First-principles data

formula & symmetry & theory & result \\
\hline
CaCuPuSe3 & Cmcm & DFT-r2SCAN & sizes of spin moments (with spin-orbit coupling, Pu) 4.61 μB; net spin moment (with spin-orbit coupling) 4.84 μB per formula unit \\
gadolinium gold germanide GdAuGe & P6_3mc & DFT-r2SCAN & sizes of spin moments (with spin-orbit coupling, Gd) 7.04 μB \\
lead europium iodide PbEu2I6 & R-3m & r2SCAN+rVV10 & sizes of spin moments (with spin-orbit coupling, Eu) 6.89 μB; net spin moment (with spin-orbit coupling) 13.92 μB per formula unit \\
intermetallic TiPt3Al2 & Pmmm & DFT-r2SCAN & sizes of spin moments (with spin-orbit coupling, Ti) 0.33 μB \\
thallium neptunium molybdenum oxide TlNpMoO6 & P-31c & r2SCAN+U & sizes of spin moments (with spin-orbit coupling, Np) 1.22 μB; sizes of spin moments (with spin-orbit coupling, Mo) 0.47 μB; net spin moment (with spin-orbit coupling) 1.92 μB per formula unit \\
intermetallic MnCo3Ir12 & P4/mmm & DFT-r2SCAN & sizes of spin moments (with spin-orbit coupling, Mn) 3.42 μB; sizes of spin moments (with spin-orbit coupling, Co) 1.92 μB; net spin moment (with spin-orbit coupling) 0.22 μB per formula unit \\
intermetallic RuPt2 & Cmcm & DFT-r2SCAN & sizes of spin moments (with spin-orbit coupling, Ru) 0.74 μB \\
intermetallic Nb2WCr & P4/mmm & DFT-r2SCAN & sizes of spin moments (with spin-orbit coupling, Nb) 0.25 μB; sizes of spin moments (with spin-orbit coupling, Cr) 1.22 μB \\